First-principles data

orthorhombic PaCoAu (Cmcm, #63)
functional: DFT (r2SCAN)
Pa 6d contribution to N(E<sub>F</sub>) in states per eV per Pa atom: 0.51
Pa 5f contribution to N(E<sub>F</sub>) in states per eV per Pa atom: 0.96
Co 3d contribution to N(E<sub>F</sub>) in states per eV per Co atom: 0.30
Au 5d contribution to N(E<sub>F</sub>) in states per eV per Au atom: 0.051